First-principles data

VWN$_2$ (R$\bar{3}$m) by PBEsol (remark: doubtful) -> unit cell volume (hexagonal axes) 111.0 Å³, number of formula units Z 3, volume per atom 9.251 Å³
Na4Ca4Al7F33 (I4/mmm) by r2SCAN -> unit cell volume 1275 Å³, number of formula units Z 2, volume per atom 13.28 Å³
Ba$_2$Au$_3$In$_4$Ga (P$\bar{4}$m2) by r2SCAN -> unit cell volume 263.7 Å³, number of formula units Z 1
Ag5In (R32) by PBEsol -> unit cell volume (hexagonal axes) 312.0 Å³, number of formula units Z 3, volume per atom 17.33 Å³
LiGaSnSe$_4$ (Aem2) by PET-OMAD-S (machine-learned potential) -> unit cell volume (Z = 4) 709.8 Å³, volume per atom 25.35 Å³
V$_3$WSi$_2$ (Fmm2) by HSE12s -> unit cell volume (24 atoms) 317.5 Å³, volume per atom 13.23 Å³
MgInAlO$_4$ (Imma) by r2SCAN+D3(BJ)-ATM -> unit cell volume (28 atoms) 309.5 Å³
TlCuGa2O4 (C2) by HSE06+D3 -> unit cell volume (16 atoms) 225.6 Å³
KAgTe (P4/nmm) by LDA -> unit cell volume (Z = 2) 166.7 Å³, volume per atom 27.78 Å³
Sr2SeCl2 (Ibam) by PBE -> unit cell volume (20 atoms) 727.7 Å³, volume per atom 36.39 Å³
Cu$_3$SnO$_5$ (P1) by HSE06+D3 -> unit cell volume 189.7 Å³, number of formula units Z 2
Fe$_3$Pd$_{12}$Au (P4/mmm) by r2SCAN -> unit cell volume 234.9 Å³, number of atoms in the cell 16
Ba$_2$YCo$_4$O$_8$ (Cmmm) by PBE -> unit cell volume 402.2 Å³, number of atoms in the cell 30
GaAlSb$_2$ (R3m) by r2SCAN -> unit cell volume (hexagonal axes) 350.6 Å³, number of formula units Z 3, volume per atom 29.22 Å³
HfZrN2 (P-6m2) by PET-OMAD-S (machine-learned potential) -> unit cell volume 46.13 Å³, number of formula units Z 1
Pr$_3$Tb$_3$Al$_2$Br$_6$ (Fmmm) by vdW-DF2 -> unit cell volume (Z = 4) 1830 Å³, volume per atom 32.67 Å³
Sn$_2$SiGeO$_8$ (Pmmn) by r2SCAN -> unit cell volume 247.9 Å³, number of formula units Z 2
TiMnIrCu (P42/mmc) by PBEsol -> unit cell volume 104.5 Å³, number of atoms in the cell 8
BiGaS$_2$Te (Imm2) by r2SCAN -> unit cell volume 664.9 Å³, number of formula units Z 4
magnesium germanium nitride (P3m1) by PBE+D3(BJ) -> unit cell volume 48.19 Å³, number of formula units Z 1
TiMg (P4/nmm) by optB88-vdW -> unit cell volume 77.12 Å³, number of formula units Z 2
LiSrBi (P4/nmm) by LDA -> unit cell volume (6 atoms) 164.8 Å³
Na$_4$Pd$_3$AuPb$_4$ (C222) by PBEsol -> unit cell volume 536.8 Å³, number of formula units Z 2, volume per atom 22.37 Å³
cadmium(II) telluride (P4$_2$/mnm) by rev-vdW-DF2 -> unit cell volume (8 atoms) 304.3 Å³, volume per atom 38.03 Å³